DFT results

r2SCAN predicts that ScZrIr (Pnma) has a formation enthalpy of -0.84 eV atom⁻¹.

r2SCAN+U gives trigonal RbFeTeO6 (P312) a formation enthalpy of -1.31 eV atom⁻¹.